With PBE, we obtain for calcite-type ScBO3 (space group R-3c) (at 3 GPa) a lattice constant a of 4.782 Å, a lattice constant c of 15.31 Å, a density of 3.410 g/cm³, a mean distance to the nearest neighbour of 1.534 Å, a shortest distance from O to its first shell of neighbours of 1.385 Å and a longest distance from O to its first shell of neighbours of 1.385 Å. Measurements on ScBO3 (G0_1 type, R-3c) at ambient pressure find a = 4.76, c = 15.3 Å. Measurements on ScBO3 (calcite type, R-3c) at ambient pressure find a density of 3.45 g/cm³.